Calculations on holes in MgHgZn2S4 (I-42m) with r²SCAN+SOC yield a highest power factor over relaxation time (300 K) of 18 ×10¹⁰ W/(m K² s), a highest power factor over relaxation time (600 K) of 52 ×10¹⁰ W/(m K² s) and a highest power factor over relaxation time (900 K) of 82 ×10¹⁰ W/(m K² s).

Calculations on cubic PdCo4Hf (F-43m) with r2SCAN yield a colour CIELAB (L*) of 80, a colour CIELAB (a*) of 0.00, a colour CIELAB (b*) of 3 and a colour CIELAB (C*) of 3.

With r2SCAN, we obtain for orthorhombic Zn2Mg4Y (Cmmm) a shear modulus of 27.6 GPa, a Young's modulus of 70.4 GPa, a Poisson ratio of 0.27, a density of 3.55 g/cm³, a hydrostatic bulk modulus of 51.4 GPa and a universal anisotropy index of 5.4.

With r²SCAN+rVV10 shifted to the HSE06 gap, we obtain for monoclinic ThLi2Rb2Te4 (C2/m) a refractive index at 589 nm (at 32° from c) of 2.64, a refractive index at 589 nm (at 12° from a) of 2.67 and a refractive index at 589 nm (along b) of 2.77.

Calculations on an O-site vacancy in hexagonal HfBaSi3O9 (P-6c2) (site 6k at 0.42 0.28 0.25) with r²SCAN with HSE06 band edges yield a zero phonon line (electron capture at charge +2) of 3.52 eV, a relaxation energy (electron capture at charge +2) of 2.17 eV, a mean phonon energy (electron capture at charge +2) of 42 meV, a lower bound on the Huang Rhys factor (electron capture at charge +2) of 52.0, a classical barrier to nonradiative capture (electron capture at charge +2) of 0.21 eV and an emission peak if radiative (electron capture at charge +2) of 1.35 eV.

Calculations on tetragonal TlAgGeSe4 (I-4) with PBEsol yield a shear modulus (Hill average) of 16.95 GPa, a Young's modulus (Hill average) of 43.48 GPa, an elastic constant C11 of 49.28 GPa, an elastic constant C12 of 30.01 GPa, an elastic constant C13 of 24.74 GPa and an elastic constant C33 of 44.03 GPa.

With AMSET without the carriers' screening of phonons (r²SCAN's bands fitted to HSE06's, with spin-orbit coupling), we obtain for LiZn2F5 (Cmcm) a share of polar phonons in the pure crystal's scattering of electrons at 900 K of 99 %, a ratio of the best axis's peak power factor with electrons at 900 K by AMSET to the worst axis's at that doping of 1.3, a peak power factor with electrons at 900 K by AMSET along the best axis of 1.5 μW/(cm K²), a conductivity with 10¹⁹ electrons per cm³ at 900 K by AMSET of 4 S/cm and a mobility with 10¹⁹ electrons per cm³ at 900 K by AMSET of 2 cm²/(V s).

Calculations on an InGaN2(010) [wurtzite (10-10)]/orthorhombic BiVO4(010) stack with r²SCAN+rVV10 with HSE06 band edges yield a valence offset (film less substrate) of 1.72 eV.

Calculations on orthorhombic Zn3Rh2Ba (Cmcm) with r2SCAN yield a field gradient Vzz (Ba) of -14.6 ×10²¹ V/m², a field gradient's asymmetry (Ba) of 0.56, a quadrupole coupling size (Ba) of 83.1 MHz, a highest NQR line (Ba) of 43.6 MHz, a field gradient Vzz (Rh) of -12.4 ×10²¹ V/m² and a field gradient's asymmetry (Rh) of 0.16.

With r²SCAN+SOC, we obtain for negative charge carriers (e⁻) in tetragonal ordered ZnSn0.5Si0.5N2 (I-4) a Seebeck coefficient at 600 K (doping 1e+18 per cm³) of -388 μV/K, a Seebeck coefficient at 600 K (doping 1e+19 per cm³) of -199 μV/K and a Seebeck coefficient at 600 K (doping 1e+20 per cm³) of -66 μV/K.

Calculations on monoclinic C28H22CuF12N8OP2 (C2) with r²SCAN+rVV10 yield an energy above hull of 230 meV/atom, a cohesive energy of 5.03 eV/atom and a density of 1.89 g/cm³.

Calculations on a Ba-site vacancy in tetragonal Sr2BaF6 (I4/mmm) with r²SCAN with HSE06 band edges (remark: further charges may be stable) yield a zero phonon line (electron capture at charge -1) of 5.47 eV, a relaxation energy (electron capture at charge -1) of 2.94 eV, a mean phonon energy (electron capture at charge -1) of 45 meV, a lower bound on the Huang Rhys factor (electron capture at charge -1) of 66.1, a classical barrier to nonradiative capture (electron capture at charge -1) of 0.54 eV and an emission peak if radiative (electron capture at charge -1) of 2.53 eV.

Calculations on zinc-blende cadmium telluride with an optimally tuned hybrid (PBE-based) yield a tuned share of exact exchange at short range of 31.8 % and a spread of the Wannier function that it's tuned on of 3.55 Å².

With r²SCAN+U+rVV10, we obtain for tetragonal Pa6FeCl15 (I4/mmm) a largest spin moment within a sphere of 1.65 μB.

Calculations on tetragonal cesium tetraperoxotantalate (Cs3Ta(O2)4) (I-42m) with r2SCAN yield a static dielectric constant of 8.0.

With r²SCAN+rVV10 with HSE06 band edges, we obtain for N at the S position in rhombohedral tungsten disulfide (site 3a at 0 0 0.25, in the growth that favours it most) a formation energy with Fermi level at valence band top (charge 0) of 1.48 eV and a formation energy with Fermi level at valence band top (charge -1) of 1.57 eV.

With r²SCAN+rVV10, we obtain for rhombohedral SnIn2CaBr6 (R3) a distance to the next valence band of 0.14 eV.

Calculations on rhombohedral BiRbS2 (R-3m) with r²SCAN+rVV10 shifted to the HSE06 gap yield a calculated onset above band gap of 0.64 eV, an onset of direct absorption at 10 per μm of 2.96 eV, a direct absorption at 589 nm of 0.00 per μm and an efficiency of an ideal solar cell 0.5 μm thick by direct absorption of 7.6 %.

Calculations on In on Zn's site in ZnAlON (Pmc21) with HSE06 yield a transition level above valence band (+1/0) of 3.40 eV and a transition level below conduction band (+1/0) of 0.05 eV.

With r²SCAN+U, we obtain for monoclinic VMnCa2O6 (P21/m) a shear modulus of 88.5 GPa, a Young's modulus of 225 GPa, a Poisson ratio of 0.27, a density of 4.30 g/cm³, a hydrostatic bulk modulus of 161 GPa and a universal anisotropy index of 0.37.

Calculations on rhombohedral ordered Sr0.75Ca0.25Rh2 (R3m) with r2SCAN yield a states at the Fermi level per eV per atom of its element (Sr 4d) of 0.14, a states at the Fermi level per eV per atom of its element (Ca 3d) of 0.10 and a states at the Fermi level per eV per atom of its element (Rh 4d) of 0.97.

With r2SCAN, we obtain for rhombohedral hafnium tin carbide (Hf2SnC) (R-3m) a formation energy of -0.77 eV per atom.

Calculations on tetragonal GaHf4Si (P4/mcc) with r2SCAN yield a shear modulus of 92.4 GPa, a Young's modulus of 226 GPa, a Poisson ratio of 0.22, a density of 11.8 g/cm³, a hydrostatic bulk modulus of 136 GPa and a universal anisotropy index of 0.13.

With r²SCAN+rVV10, we obtain for CsYbS2 (R-3m) a band centre from the Fermi level (filled shells, S 3p) of -1.67 eV.